Calculated properties

* CuHf₂P₃ [P-4m2, #115]: r2SCAN crystal density 8.661 g cm⁻³, ⟨dNN⟩ 2.582 Å, a-axis lattice constant 3.554 Å, lattice parameter c 7.795 Å, avg. 1NN shell distance (P site) 2.648 Å
* Rb₃SeF [Pm-3m, #221]: r²SCAN+rVV10 electric field gradient Vzz at Rb -5.48 ×10²¹ V/m², asymmetry parameter of the electric field gradient at Rb 0.00, size of the Rb NMR quadrupolar coupling CQ 17.7 MHz, frequency of the uppermost Rb NQR line 8.85 MHz, electric field gradient Vzz at Se 0.00 ×10²¹ V/m², electric field gradient Vzz at F 0.00 ×10²¹ V/m²
* Sr3Ga2N4 [C2/c], electrons: r²SCAN + spin-orbit coupling S (300 K, doping 1e+18 cm⁻³) -316 μV K⁻¹, S (300 K, doping 1e+19 cm⁻³) -138 μV K⁻¹, S (300 K, doping 1e+20 cm⁻³) -38 μV K⁻¹
* Pb2VBr6 [R-3]: HSE06 computed band-gap energy 2.55 eV
* CaNi₂Si₂ [I4/mmm, #139]: r2SCAN 400–700 nm absorption cross section per volume of a sphere in water in the small-particle limit 27 μm²/μm³, 700–1350 nm absorption cross section per volume of a sphere in water in the small-particle limit 6.3 μm²/μm³
* Mn₃Al₂B₂ [Cmmm, #65], (0 6 1) slab, B termination above Mn: r2SCAN workfunction 4.59 eV
* C13H14N2O5S [P-1]: r²SCAN+rVV10 formation energy per atom -0.33 eV per atom
* NiPtGeO6 [P-31c], at 600 K: r²SCAN+U (remark: metallic, and in good metals electrons carry most of the heat; the lattice part leaves out scattering by electrons, so may be too high) lattice contribution to the thermal conductivity parallel to a 6.5 W/mK, phonon thermal conductivity along b 6.5 W/mK, lattice thermal conductivity κl in the c direction 3.9 W/mK
* monoclinic KPb₂Br₅: r²SCAN+rVV10 occupied Br 4p band centre relative to the VBM -1.55 eV
* Ti3W [Cmcm]: r2SCAN ⟨V_Bader⟩(Ti) 12.9 Å³, ⟨V_Bader⟩(W) 27.4 Å³
* CaMg₅Sb₄ [P-3m1, #164]: r²SCAN+rVV10 ΔE_hull 5 meV/atom, crystal binding energy relative to isolated atoms 2.93 eV per atom, crystal density 3.99 g cm⁻³, ΔEf with SOC -0.681 eV per atom
* K₃CaPu₂O₉ [Cm, #8]: r²SCAN+U electric field gradient Vzz at Ca -0.37 ×10²¹ V/m², asymmetry parameter of the electric field gradient at Ca 0.38, size of the Ca NMR quadrupolar coupling CQ 0.361 MHz, frequency of the uppermost Ca NQR line 0.076 MHz
* Sc₂ZrGa [P4/mmm, #123]: SevenNet-l3i5 (machine-learned potential) lowest ω_opt(Γ) (< 0 if imaginary) 84.38 cm⁻¹
* CeCu₂NpO₂S₂ [P4mm, #99]: r2SCAN formation energy per atom -2.13 eV per atom
* Ca₃Rh₈B₆ [Fmmm, #69], single aluminum impurity atom: r2SCAN (remark: it replaces B; with a chemical potential of -1.11 eV for the replaced atom) solution enthalpy referenced to the pure solute element -0.68 eV
* sodium orthogermanate [P-1, #2], Ni on the Ge site: r²SCAN with HSE06 band edges zero-phonon energy for hole capture at a centre of charge -1 2.67 eV, lattice reorganization energy λ (h⁺ capture, initial q = -1) 0.82 eV, ⟨ħω⟩ (h⁺ capture, initial q = -1) 57 meV, lower bound on the Huang–Rhys factor S for hole capture in charge state -1 14.2, classical hole capture barrier from the configuration coordinate diagram (initial charge -1) 1.05 eV, peak photon energy emitted if hole capture by the -1 charge state is radiative 1.86 eV
* MgPd₆Pt₂ [P4₂/mnm, #136]: r2SCAN product of resistivity and electron mean free path along the least favourable axis 10.6 ×10⁻¹⁶ Ω m²
* Pr₃Si₂O₇Cl₃ [P2₁, #4]: r2SCAN (remark: signs depend on the cell's orientation) electro-optical coefficient r41 1.03 pm/V, electro-optical coefficient r32 -0.88 pm/V, electro-optical coefficient r63 0.84 pm/V, electro-optical coefficient r52 0.71 pm/V, electro-optical coefficient r43 -0.65 pm/V, electro-optical coefficient r22 -0.59 pm/V
* SrRuIn4 [Cmcm]: r2SCAN electric field gradient Vzz at Sr 3.99 ×10²¹ V/m², asymmetry parameter of the electric field gradient at Sr 0.21, size of the Sr NMR quadrupolar coupling CQ 29.5 MHz, frequency of the uppermost Sr NQR line 4.89 MHz, electric field gradient Vzz at Ru -3.33 ×10²¹ V/m², asymmetry parameter of the electric field gradient at Ru 0.44
* alpha-Sr2CrO4 [I4/mmm]: r²SCAN, from the optical spectrum Drude plasma frequency 1.73 eV
* Ta₃AlC₂ MAX phase, 1s core orbital of carbon, reference: graphite, in space group 194: r2SCAN core-electron binding energy (CEBE) measured from the Fermi level 283.05 eV, ΔBE -1.35 eV, initial-state BE shift -0.24 eV, final-state relaxation component of ΔBE -1.10 eV
* ScTeS [Cmcm, #63]: PBEsol + spin-orbit coupling temperature coefficient of resistivity at 300 K 0.37 % per K, 77 K resistivity 3.7 uOhm cm, resistivity of a 8 nm nanowire along the most favorable of the three axes at 300 K 11 uOhm cm, electronic mean free path λ at T = 300 K weighted by contribution to the current 8.8 nm, Drude lifetime τD at T = 300 K 13 fs, electron thermal conductivity ke at 300 K (WF law) 31 W/mK
* orthorhombic barium disilicide, H interstitial, in the growth that favours it most: r²SCAN with HSE06 band edges (remark: further charges may be stable) defect formation energy at mid-gap 1.16 eV
* Y8Ge3SbTe4 [R-3m]: r²SCAN+rVV10 400–700 nm absorption cross section per volume of a sphere in water in the small-particle limit 14 μm²/μm³, 700–1350 nm absorption cross section per volume of a sphere in water in the small-particle limit 3.8 μm²/μm³
* amorphous Fe64B22Si14: r2SCAN (remark: a learned potential made the glass) harmonic heat capacity at 500 K 0.552 J/(g K), harmonic heat capacity at 600 K 0.564 J/(g K)
* Ni₃PdIn₄ [Im-3m, #229]: MACE-MPA-0 (machine-learned potential) formation energy per atom -0.18 eV per atom
* LaGaBi₂ [P6/mmm, #191]: r2SCAN color coordinate difference a* − b* 0.5
* a-SiBPOx (Si:B:P = 52:36:12): r²SCAN+rVV10 (remark: a learned potential made the glass) mass per unit volume 2.205 g cm⁻³, E-modulus 48.707 GPa, cation coordination number (mean) 3.683, mean bond length 1.533 Å, per-atom formation energy -2.727 eV per atom
* Mg₅NiPt₆ [Immm, #71]: r2SCAN closest Mg–Pt contact distance 2.65 Å, closest Ni–Pt contact distance 2.68 Å
* ZnRhF₇ [Imma, #74]: r2SCAN band gap pressure coefficient -36.8 meV/GPa, computed ∂Eg/∂(ln V) 0.40 eV, computed hydrostatic deformation potential of the lowest direct gap (dE/d ln V) 0.33 eV, fractional change in magnetic moment per fractional change in volume 0.12, modulus of hydrostatic compression 10.9 GPa
* La₈Ag₂Sn [C2/m, #12]: r2SCAN C44 16.6 GPa, C55 10.5 GPa, C66 22.5 GPa, C15 -3.6 GPa, C25 -2.2 GPa, C35 -0.9 GPa
* BaTiIrO₆ [P312, #149]: r2SCAN modulus of the Ir atomic spin moment with SO coupling 1.07 μ_B, modulus of the O atomic spin moment with SO coupling 0.16 μ_B